- HgBeS2 (mercury beryllium sulfide) in Pna21, no. 33: r²SCAN minimum Be–S interatomic distance 2.11 angstrom, minimum Hg–S interatomic distance 2.54 angstrom
- cubic BeS(110) on top of cubic KZnF3(110): r²SCAN+rVV10 W_sep 1.30 J/m2, shortest nearest-neighbor distance across the interface 1.52 angstrom, interface dipole 0.66 eV
- BN/MoSi2N4 vdW heterojunction: r²SCAN+rVV10 with HSE06 band edges E_c(top layer) - E_c(bottom layer) 2.52 eV
- La5AsTe4 in I4/mmm: r²SCAN+rVV10 mean atomic volume 33 Å³/atom